Simulation summary

r2SCAN+rVV10 gives trigonal CsScGeBr$_{6}$ (P312, trigonal) a field gradient Vzz (Br) of -14.5 ×10²¹ V/m², a field gradient's asymmetry (Br) of 0.43, a quadrupole coupling size (Br) of 108 MHz and a highest NQR line (Br) of 55.7 MHz.
r2SCAN gives hexagonal SrZnOS (P6$_{3}$mc, hexagonal) a field gradient Vzz (Sr) of 9.20 ×10²¹ V/m², a field gradient's asymmetry (Sr) of 0.00, a quadrupole coupling size (Sr) of 67.9 MHz, a highest NQR line (Sr) of 11.3 MHz, a field gradient Vzz (Zn) of -6.79 ×10²¹ V/m² and a field gradient's asymmetry (Zn) of 0.00.
r2SCAN+rVV10 gives RbTlCdCl6 (P312) a field gradient Vzz (Rb) of -1.87 ×10²¹ V/m², a field gradient's asymmetry (Rb) of 0.00, a quadrupole coupling size (Rb) of 6.05 MHz, a highest NQR line (Rb) of 3.03 MHz, a field gradient Vzz (Tl) of -0.30 ×10²¹ V/m² and a field gradient's asymmetry (Tl) of 0.00.
r2SCAN gives tetragonal Ta$_{4}$Cr$_{3}$Mn (P4/mmm, tetragonal) a field gradient Vzz (Mn) of -1.37 ×10²¹ V/m², a field gradient's asymmetry (Mn) of 0.00, a quadrupole coupling size (Mn) of 11.0 MHz and a highest NQR line (Mn) of 3.29 MHz.
r2SCAN predicts that orthorhombic Sr$_{2}$GaAlS$_{5}$ (Cmc2$_{1}$, orthorhombic) has a field gradient Vzz (Ga) of 4.19 ×10²¹ V/m², a field gradient's asymmetry (Ga) of 0.84, a quadrupole coupling size (Ga) of 17.3 MHz, a highest NQR line (Ga) of 9.63 MHz, a field gradient Vzz (Al) of 0.85 ×10²¹ V/m² and a field gradient's asymmetry (Al) of 0.50.
r2SCAN+rVV10 predicts that tetragonal Sr$_{3}$BiS$_{4}$ (I4/mmm, tetragonal) has a field gradient Vzz (Bi) of 97.3 ×10²¹ V/m², a field gradient's asymmetry (Bi) of 0.00, a quadrupole coupling size (Bi) of 993 MHz and a highest NQR line (Bi) of 166 MHz.
r2SCAN+rVV10 predicts that triclinic C$_{12}$H$_{9}$F$_{3}$N$_{2}$Si (P$\bar{1}$, triclinic) has a field gradient Vzz (Si) of -4.99 ×10²¹ V/m² and a field gradient's asymmetry (Si) of 0.25.
r2SCAN+rVV10 predicts that CdBeTe2 (Pmc21) has a field gradient Vzz (Cd) of -3.30 ×10²¹ V/m², a field gradient's asymmetry (Cd) of 0.48, a field gradient Vzz (Be) of -0.067 ×10²¹ V/m², a field gradient's asymmetry (Be) of 0.91, a quadrupole coupling size (Be) of 0.085 MHz and a highest NQR line (Be) of 0.048 MHz.
r2SCAN gives tetragonal ordered Ba$_{0.8}$Sr$_{0.2}$F$_{2}$ (I4/m, tetragonal) a field gradient Vzz (Ba) of 1.95 ×10²¹ V/m², a field gradient's asymmetry (Ba) of 0.81, a quadrupole coupling size (Ba) of 11.2 MHz, a highest NQR line (Ba) of 6.16 MHz, a field gradient Vzz (Sr) of 0.075 ×10²¹ V/m² and a field gradient's asymmetry (Sr) of 0.00.
r2SCAN gives Mn2RhIr (I4/mmm) a field gradient Vzz (Mn) of -1.05 ×10²¹ V/m², a field gradient's asymmetry (Mn) of 0.00, a quadrupole coupling size (Mn) of 8.40 MHz, a highest NQR line (Mn) of 2.52 MHz, a field gradient Vzz (Rh) of 4.70 ×10²¹ V/m² and a field gradient's asymmetry (Rh) of 0.00.
r2SCAN predicts that tetragonal Au$_{6}$InSn (P4/mmm, tetragonal) has a field gradient Vzz (In) of -0.59 ×10²¹ V/m², a field gradient's asymmetry (In) of 0.00, a quadrupole coupling size (In) of 11.1 MHz, a highest NQR line (In) of 1.85 MHz, a field gradient Vzz (Sn) of 1.90 ×10²¹ V/m² and a field gradient's asymmetry (Sn) of 0.00.
r2SCAN gives hexagonal Fe$_{3}$InGe$_{2}$ (P6/mmm, hexagonal) a field gradient Vzz (Ge) of -15.4 ×10²¹ V/m², a field gradient's asymmetry (Ge) of 0.00, a quadrupole coupling size (Ge) of 72.8 MHz and a highest NQR line (Ge) of 12.1 MHz.
r2SCAN+rVV10 predicts that monoclinic K$_{2}$CuGa$_{3}$Se$_{6}$ (C2/c, monoclinic) has a field gradient Vzz (Cu) of 1.01 ×10²¹ V/m², a field gradient's asymmetry (Cu) of 0.69, a quadrupole coupling size (Cu) of 5.36 MHz and a highest NQR line (Cu) of 2.89 MHz.
r2SCAN gives rhombohedral Ba$_{2}$Pt$_{6}$AlSi (R$\bar{3}$m, rhombohedral) a field gradient Vzz (Ba) of -7.65 ×10²¹ V/m², a field gradient's asymmetry (Ba) of 0.00, a quadrupole coupling size (Ba) of 43.7 MHz, a highest NQR line (Ba) of 21.8 MHz, a field gradient Vzz (Al) of -4.63 ×10²¹ V/m² and a field gradient's asymmetry (Al) of 0.00.
r2SCAN predicts that hexagonal KBaHg$_{6}$ (P$\bar{6}$m2, hexagonal) has a field gradient Vzz (K) of -0.27 ×10²¹ V/m², a field gradient's asymmetry (K) of 0.00, a quadrupole coupling size (K) of 0.395 MHz, a highest NQR line (K) of 0.198 MHz, a field gradient Vzz (Ba) of -1.33 ×10²¹ V/m² and a field gradient's asymmetry (Ba) of 0.00.
r2SCAN+rVV10 gives orthorhombic K$_{2}$TiPoS$_{2}$ (Cmcm, orthorhombic) a field gradient Vzz (K) of -1.36 ×10²¹ V/m², a field gradient's asymmetry (K) of 0.82, a quadrupole coupling size (K) of 1.98 MHz, a highest NQR line (K) of 1.10 MHz, a field gradient Vzz (Ti) of 4.46 ×10²¹ V/m² and a field gradient's asymmetry (Ti) of 0.33.
r2SCAN+U gives triclinic K$_{2}$MgNp$_{3}$O$_{12}$ (P$\bar{1}$, triclinic) a field gradient Vzz (K) of -0.65 ×10²¹ V/m², a field gradient's asymmetry (K) of 0.49, a quadrupole coupling size (K) of 0.945 MHz, a highest NQR line (K) of 0.491 MHz, a field gradient Vzz (Mg) of -0.85 ×10²¹ V/m² and a field gradient's asymmetry (Mg) of 0.34.
r2SCAN predicts that tetragonal YCuOTe (P4/nmm, tetragonal) has a field gradient Vzz (O) of 0.44 ×10²¹ V/m², a field gradient's asymmetry (O) of 0.00, a quadrupole coupling size (O) of 0.274 MHz, a highest NQR line (O) of 0.082 MHz, a field gradient Vzz (Te) of 11.0 ×10²¹ V/m² and a field gradient's asymmetry (Te) of 0.00.
r2SCAN predicts that monoclinic ScNiAl$_{3}$ (P2$_{1}$/m, monoclinic) has a field gradient Vzz (Sc) of 3.08 ×10²¹ V/m², a field gradient's asymmetry (Sc) of 0.08, a quadrupole coupling size (Sc) of 16.4 MHz, a highest NQR line (Sc) of 3.51 MHz, a field gradient Vzz (Ni) of 2.62 ×10²¹ V/m² and a field gradient's asymmetry (Ni) of 0.25.
r2SCAN predicts that TiNbFe2 (P4/mmm) has a field gradient Vzz (Ti) of 0.36 ×10²¹ V/m², a field gradient's asymmetry (Ti) of 0.00, a quadrupole coupling size (Ti) of 2.18 MHz, a highest NQR line (Ti) of 0.467 MHz, a field gradient Vzz (Nb) of -0.59 ×10²¹ V/m² and a field gradient's asymmetry (Nb) of 0.00.
r2SCAN+U+rVV10 predicts that Cu(C2SO4F3)2·4H2O (P-1) has a field gradient Vzz (Cu) of -18.5 ×10²¹ V/m², a field gradient's asymmetry (Cu) of 0.05, a quadrupole coupling size (Cu) of 98.6 MHz, a highest NQR line (Cu) of 49.3 MHz, a field gradient Vzz (S) of 11.1 ×10²¹ V/m² and a field gradient's asymmetry (S) of 0.08.
r2SCAN gives hexagonal SrMn$_{2}$Pt$_{3}$ (P6/mmm, hexagonal) a field gradient Vzz (Sr) of 1.08 ×10²¹ V/m², a field gradient's asymmetry (Sr) of 0.00, a quadrupole coupling size (Sr) of 7.99 MHz, a highest NQR line (Sr) of 1.33 MHz, a field gradient Vzz (Mn) of -7.23 ×10²¹ V/m² and a field gradient's asymmetry (Mn) of 0.00.
r2SCAN predicts that tetragonal Sr$_{2}$SnO$_{4}$ (P4$_{2}$/ncm, tetragonal) has a field gradient Vzz (Sr) of -5.03 ×10²¹ V/m², a field gradient's asymmetry (Sr) of 0.46, a quadrupole coupling size (Sr) of 37.1 MHz, a highest NQR line (Sr) of 6.08 MHz, a field gradient Vzz (Sn) of -7.74 ×10²¹ V/m² and a field gradient's asymmetry (Sn) of 0.21.
r2SCAN predicts that orthorhombic W$_{2}$CoRh$_{5}$ (Amm2, orthorhombic) has a field gradient Vzz (Co) of -1.55 ×10²¹ V/m², a field gradient's asymmetry (Co) of 0.96, a quadrupole coupling size (Co) of 15.8 MHz and a highest NQR line (Co) of 3.04 MHz.